orthorhombic V12CuGa3 [#47]
functional: DFT (r2SCAN)
field gradient Vzz (Cu): 1.14 ×10²¹ V/m²
field gradient's asymmetry (Cu): 0.80
quadrupole coupling size (Cu): 6.04 MHz
highest NQR line (Cu): 3.33 MHz